## tetragonal intermetallic CuGa2Al2 [#139], spin-orbit: if heavy
r²SCAN results
ω_log (r2SCAN, with any SOC correction): 13.4 meV
clean-limit λL (r2SCAN, SOC-corrected where applicable): 25 nm
r2SCAN superconducting coherence length in the clean limit, including any spin-orbit correction: 880 nm
superconducting gap variation across the Fermi surface (r2SCAN, SOC-corrected where applicable): 30 %
r2SCAN λ⟨ω²⟩ with spin-orbit correction where applied: 211 meV²